Computed values

1. Ge9C (R3m): DFT-PBE unit cell volume (hexagonal axes) 652.7 Å³, number of atoms in the cell 30, volume per atom 21.76 Å³
2. In3AsSb2 (Imm2): revPBE+D3(BJ) unit cell volume (12 atoms) 388.9 Å³
3. potassium bismuth molybdenum oxide K5BiMoO4 (P-1): DFT (r2SCAN) unit cell volume (Z = 4) 1163 Å³, volume per atom 26.43 Å³
4. lanthanum nickel germanide LaNiGe3 (I4mm): MACE-MPA-0 (machine-learned potential) unit cell volume (10 atoms) 192.4 Å³
5. intermetallic BaCa3Pd (Pm-3m): DFT (r2SCAN) unit cell volume (Z = 1) 195.3 Å³
6. intermetallic IrRhCu2 (P4mm): hybrid DFT (HSE06) unit cell volume (Z = 1) 51.82 Å³
7. aluminum phosphide Al2P3 (C2/m): DFT-PBEsol unit cell volume 378.0 Å³, number of formula units Z 4, volume per atom 18.90 Å³
8. intermetallic Rh2Pt7 (Fmmm): PET-OMat-S (machine-learned potential) unit cell volume 549.6 Å³, number of formula units Z 4, volume per atom 15.27 Å³
9. Cs2ZnSnTe3Se (Cm): DFT (r2SCAN) unit cell volume 603.4 Å³, number of formula units Z 2
10. caesium aluminium molybdate (P-3m1): hybrid DFT (HSE06) unit cell volume 223.8 Å³, number of formula units Z 1
11. ruthenium cobalt silicide RuCo3Si8 (R-3m): SevenNet-0 (machine-learned potential) unit cell volume (hexagonal axes, Z = 3) 483.1 Å³, volume per atom 13.42 Å³
12. NaCl-type calcium monotelluride: DFT-PBEsol unit cell volume (8 atoms) 250.0 Å³
13. Hg2Zn3Se4Te (R3m): r²SCANh unit cell volume (hexagonal axes) 792.7 Å³, number of formula units Z 3
14. tetragonal calcium tungsten oxide: DFT-PBEsol unit cell volume (Z = 4) 308.2 Å³, volume per atom 12.84 Å³
15. Ba2Pt2Au2BiAsSn2 (Pm): MACE-MPA-0 (machine-learned potential) unit cell volume 257.4 Å³, number of formula units Z 1
16. Ir5Sb3Te5Se2 (Cm): r²SCAN+rVV10 unit cell volume 686.1 Å³, number of formula units Z 2, volume per atom 22.87 Å³
17. intermetallic AuSn2 (Pbca): PET-OMAD-S (machine-learned potential) unit cell volume (24 atoms) 573.3 Å³, volume per atom 23.89 Å³
18. PdNb2S4TeSe (Cm): r²SCAN+D3(BJ) unit cell volume 378.0 Å³, number of formula units Z 2
19. barium manganese copper phosphide BaMnCu9P4 (C2/m): DFT-PBE unit cell volume (60 atoms) 882.0 Å³
20. intermetallic HgSnBi2 (P4/mmm): DFT (r2SCAN) unit cell volume (4 atoms) 123.5 Å³
21. tungsten ruthenium nitride WRuN (P2/m): DFT-PBEsol unit cell volume (6 atoms) 68.16 Å³, volume per atom 11.36 Å³
22. Na4Cu3MnO10(O2) (Cm): DFT (r2SCAN) unit cell volume (Z = 2) 592.0 Å³
23. barium gallium telluride BaGa2Te4 (I422): DFT (r2SCAN) unit cell volume 501.9 Å³, number of atoms in the cell 14
24. magnesium vanadium oxide MgV8O20 (Pm): r²SCAN+U+rVV10 unit cell volume 350.6 Å³, number of formula units Z 1
25. InGa2Al3As5P (Cm): MACE-MPA-0+D3(BJ) (machine-learned potential) unit cell volume (Z = 2) 557.2 Å³
26. Ba2CaB2Se4S2 (P-1): DFT-PBEsol unit cell volume 278.8 Å³, number of formula units Z 1
27. mercury gallium sulfide (Aem2): DFT-PBEsol unit cell volume 619.5 Å³, number of atoms in the cell 28, volume per atom 22.13 Å³
28. SrAg4Sb2 (R-3m): PET-OMat-S (machine-learned potential) unit cell volume (hexagonal axes, Z = 3) 503.4 Å³
29. CrFeSb2 (P-3m1): PET-OMat-S (machine-learned potential) unit cell volume (4 atoms) 75.37 Å³
30. yttrium copper germanide YCu3Ge2 (I4/mmm): DFT (r2SCAN) unit cell volume 2280 Å³, number of formula units Z 24
31. Sc2Be15Si2 (R-3m): DFT (r2SCAN) unit cell volume (hexagonal axes, 57 atoms) 563.2 Å³
32. molybdenum(IV) telluride (C2/m): r²SCAN+rVV10 unit cell volume (12 atoms) 314.8 Å³